* Cs2LiCmCl6 [Fm-3m]: r2SCAN+rVV10 net magnetisation 7 μB per formula unit, Js 0.28 T
* Li3CmTe3 [R-3, no. 148]: r2SCAN+rVV10 net magnetisation 0.00 μB per formula unit
* Na5CmO4 [Immm, no. 71]: r2SCAN net magnetisation 0.00 μB per formula unit
* CmPd3 [Pm-3m, no. 221]: r2SCAN net magnetisation 0.00 μB per formula unit
* TlBa2Cu2CmO7 [Pmm2, no. 25]: r2SCAN+U net magnetisation 0.00 μB per formula unit